First-principles data

In3Ir2Y3 [P-62m] was studied in DFT-r2SCAN, where its energy above hull (E_hull) equals 48 meV per atom, its cohesive energy equals 4.96 eV/atom, its DOS at EF equals 0.54 per eV per atom, its bare electronic specific heat coefficient γ equals 10.24 mJ/(mol K²), its crystal density equals 9.03 g/cm³ and its spin-orbit-corrected formation energy per atom equals -0.728 eV/atom. LaPd3Se4 [Pm-3n] was studied in DFT-r2SCAN, where its energy above hull (E_hull) equals 0.0 meV per atom, its cohesive energy equals 4.29 eV/atom, its DOS at EF equals 0.41 per eV per atom, its bare electronic specific heat coefficient γ equals 7.76 mJ/(mol K²) and its crystal density equals 7.25 g/cm³. MnSi2Sm [Cmcm] was studied in DFT-r2SCAN, where its energy above hull (E_hull) equals 0.0 meV per atom, its DOS at EF equals 0.28 per eV per atom, its bare electronic specific heat coefficient γ equals 2.68 mJ/(mol K²), its crystal density equals 6.05 g/cm³ and its total mag. moment w/o 4f contribution equals 0.00 μB per formula unit. Within DFT-r2SCAN, AgCaCoGe [P4/nmm] is found to have an energy above hull (E_hull) of 130 meV per atom, a cohesive energy of 3.66 eV/atom, a DOS at EF of 0.49 per eV per atom, a bare electronic specific heat coefficient γ of 4.60 mJ/(mol K²) and a crystal density of 5.97 g/cm³. Within DFT-r2SCAN, AgF6Pd [P-1] is found to have a S_vib(50 K) of 22.4 J/(mol K), a S_vib(100 K) of 64.8 J/(mol K), a S_vib(200 K) of 143.2 J/(mol K), a S_vib(298 K) of 204.8 J/(mol K), a S_vib(600 K) of 330.4 J/(mol K) and a S_vib(1000 K) of 429.6 J/(mol K). Within DFT-r2SCAN, AsAuO6Te [P-31c] is found to have an energy above hull (E_hull) of 132 meV per atom, a cohesive energy of 3.62 eV/atom, a DOS at EF of 0.08 per eV per atom, a bare electronic specific heat coefficient γ of 1.62 mJ/(mol K²), a crystal density of 6.99 g/cm³ and a spin-orbit-corrected formation energy per atom of -0.755 eV/atom. amorphous Cu75Y25 was studied in DFT-r2SCAN (remark: a learned potential made the glass), where its vibrational entropy S_vib at 300 K equals 4.58 k_B per atom and its zero-point vibrational energy (ZPVE) equals 25.9 meV per atom. Ba2PdPt [P21/m] was studied in DFT-r2SCAN, where its energy above hull (E_hull) equals 19 meV per atom, its cohesive energy equals 4.19 eV/atom, its DOS at EF equals 0.13 per eV per atom, its bare electronic specific heat coefficient γ equals 1.24 mJ/(mol K²), its crystal density equals 7.96 g/cm³ and its spin-orbit-corrected formation energy per atom equals -0.689 eV/atom.